DFT results

- NaAs [P2$_{1}$2$_{1}$2$_{1}$, no. 19]: r2SCAN with independent particles and HSE06's gap theoretical maximum solar cell efficiency for a film 100 nm thick 21.1 %
- CuGaGeTe$_{4}$ [I$\bar{4}$, no. 82]: an independent-particle absorption spectrum (r2SCAN+rVV10, shifted to HSE06's gap) theoretical maximum solar cell efficiency for a film 100 nm thick 14.5 %, optical birefringence at 589 nm 0.057, optical constant n at 589 nm 3.49, computed optical absorption edge minus bandgap 0.47 eV
- rhombohedral germanium selenide [R3m, no. 160]: r2SCAN with independent particles and HSE06's gap theoretical maximum solar cell efficiency for a film 100 nm thick 17.2 %
- CuMgAsSe$_{4}$ [I$\bar{4}$, no. 82]: an independent-particle absorption spectrum (r2SCAN+rVV10, shifted to HSE06's gap) theoretical maximum solar cell efficiency for a film 100 nm thick 25.1 %, optical birefringence at 589 nm 0.105, optical constant n at 589 nm 3.11, computed optical absorption edge minus bandgap 0.06 eV